Calculated properties

r2SCAN+rVV10 gives amorphous Si49Al22B21Zn8 oxide (remark: a learned potential made the glass) an isochoric specific heat capacity from harmonic phonons at 100 K of 0.275 J/(g K), an isochoric specific heat capacity from harmonic phonons at 150 K of 0.422 J/(g K), an isochoric specific heat capacity from harmonic phonons at 200 K of 0.547 J/(g K), an isochoric specific heat capacity from harmonic phonons at 250 K of 0.652 J/(g K), an isochoric specific heat capacity from harmonic phonons at room temperature of 0.740 J/(g K) and an isochoric specific heat capacity from harmonic phonons at 400 K of 0.875 J/(g K). r²SCAN predicts that the (100) surface of HfCoNi4 (space group F-43m) has a WF of 4.7 eV.